Computed values

[r2SCAN] RbO2Cl [Cmcm]: unit cell volume (16 atoms) = 320.6 Å³
[r2SCAN] Al2Cu5Pd [Pbam]: unit cell volume = 200.2 Å³, number of formula units Z = 2
[r2SCAN] BiPbRb [P6_3mc]: unit cell volume (Z = 2) = 256.8 Å³
[PBEsol] AgHfSc2 [P4/mmm]: unit cell volume (Z = 1) = 82.76 Å³, volume per atom = 20.69 Å³
[r2SCAN] CuDyGe2 [Cmcm]: unit cell volume = 291.2 Å³, number of atoms in the cell = 16
[PBEsol] NbTa [Cmmm]: unit cell volume (4 atoms) = 70.31 Å³
[LDA] SnHgSe [Cmme]: unit cell volume (Z = 4) = 297.9 Å³, volume per atom = 24.82 Å³
[r2SCAN] Ni3BP [Pnma]: unit cell volume = 200.4 Å³, number of formula units Z = 4, volume per atom = 10.02 Å³
[AM05] Rh7Ga [Fm-3m]: unit cell volume = 429.8 Å³, number of atoms in the cell = 32
[SevenNet-l3i5 (machine-learned potential)] Ni6PtFe [P4/mmm]: unit cell volume (8 atoms) = 91.44 Å³
[HSE06] HfZr7C4As [R3m]: unit cell volume (hexagonal axes) = 682.5 Å³, number of atoms in the cell = 39
[PW91] rutile-type vanadium(II) fluoride: unit cell volume (Z = 2) = 76.40 Å³, volume per atom = 12.73 Å³
[LDA] YLa3O6 [Cm]: unit cell volume = 297.8 Å³, number of atoms in the cell = 20, volume per atom = 14.89 Å³
[PBE] diamond cubic tin: unit cell volume = 292.2 Å³, number of atoms in the cell = 8
[r²SCAN+rVV10] MoGa31Sn8Sb16Te7I [Cm]: unit cell volume = 3734 Å³, number of atoms in the cell = 128, volume per atom = 29.17 Å³
[PBE] VMo2N3 [Pmn2_1]: unit cell volume = 116.3 Å³, number of formula units Z = 2